With r2SCAN+rVV10, we obtain for Rb2Ca2BiAs [P4mm] an electron effective mass of 0.22 m_e.

With r2SCAN+rVV10, we obtain for AuIn₅Te₈ [C2] a bulk over shear modulus of 1.99, a longitudinal sound speed of 2.85 km/s, a transverse sound speed of 1.56 km/s, a mean sound speed of 1.74 km/s, a Debye temperature of 159 K and a minimum lattice thermal conductivity of 0.31 W/(m K).

With r²SCAN, we obtain for Pb₄Sn₂S₃Se₃ [Cm] a hole mass (harmonic mean over directions) of 0.161 m_e.

Calculations on C₄F₆ [R3̄m] (at 4.5 GPa) with r2SCAN+D3(BJ) (remark: doubtful) yield an electron effective mass of 3.42 m_e.

Calculations on MgPd3 [I4/mmm] with r²SCAN yield an elastic constant (C11) of 178 GPa, an elastic constant (C12) of 119 GPa, an elastic constant (C13) of 130 GPa, an elastic constant (C33) of 173 GPa, an elastic constant (C44) of 74.8 GPa and an elastic constant (C66) of 66.8 GPa.

Calculations on CuC₁₀O₂N₂H₈S₂ [P1̄] with r2SCAN+rVV10 yield a mean Bader basin volume (N) of 9.2 Å³, a mean Bader basin volume (H) of 6.1 Å³, a mean Bader basin volume (Cu) of 12.0 Å³, a mean Bader basin volume (C) of 10.2 Å³, a mean Bader basin volume (O) of 14.0 Å³ and a mean Bader basin volume (S) of 27.3 Å³.

With r²SCAN, we obtain for FeCo₇ [Fmmm] an elastic constant (C11) of 379 GPa, an elastic constant (C12) of 178 GPa, an elastic constant (C13) of 70.6 GPa, an elastic constant (C22) of 267 GPa, an elastic constant (C23) of 172 GPa and an elastic constant (C33) of 379 GPa.

With HISS, we obtain for LaAg2HgSi [I4mm] a calculated band gap of 0.00 eV.

Calculations on YGa3 [P63/mmc] with r²SCAN yield a shear modulus of 46 GPa and a Young's modulus of 116 GPa.

Calculations on LiPdGeO4 [Imma] with HSE yield a calculated band gap of 1.97 eV.

Calculations on Ca₈MgN₄ [I4/m] with r²SCAN yield a magnetic moment of 0.06 μB/atom.

With r²SCAN, we obtain for LaNi₃Rh₂ [Cmmm] a mean Bader basin volume (La) of 19.4 Å³, a mean Bader basin volume (Ni) of 12.3 Å³ and a mean Bader basin volume (Rh) of 17.6 Å³.

Calculations on SrPd₂Si [Cmcm] with r²SCAN yield a states at the Fermi level per eV per atom of its element (Sr 4d) of 0.38, a states at the Fermi level per eV per atom of its element (Pd 4d) of 0.19 and a states at the Fermi level per eV per atom of its element (Si 3p) of 0.43.

With GGA-PBEsol, we obtain for Cd₃SnSe₄ [I4̄2m] (+2% uniaxial strain along [100]) a calculated smallest direct gap of 1.481 eV.

With r²SCAN, we obtain for a self-trapped electron in AgZnAlF₆ [P3̄1c] (remark: no self-trapped carrier was found) a trapping energy of 0.00 eV.

Calculations on P63/mcm Sc5Ge3(0001) on R-3m Bi2Se3(0001) with r2SCAN+rVV10 with HSE06 band edges (remark: this method failed a lab check: a barrier's change between two metals on one substrate) yield a hole barrier of 0.77 eV.